DFT results

According to PET-OMAD-S (machine-learned potential), the niobium nickel silicide NbNi2Si2 (space group #139) has a lowest zone-center optical phonon frequency (negative if imaginary) of 157.6 cm-1, a linear CTE α_avg (300 K) of 8.708 ppm/K, a mode-averaged Grüneisen parameter at T = 300 K of 1.741, a heat capacity at constant pressure (300 K) of 109.65 J/(mol K) and an entropy S at T = 298.15 K of 126.50 J/(mol K).
According to DFT-r2SCAN, BAl2N3 (space group Cmc21) has a lowest zone-center optical phonon frequency (negative if imaginary) of 281.7 cm-1, a linear CTE α_avg (300 K) of 2.655 ppm/K, a mode-averaged Grüneisen parameter at T = 300 K of 0.800, a heat capacity at constant pressure (300 K) of 79.56 J/(mol K) and an entropy S at T = 298.15 K of 46.608 J/(mol K).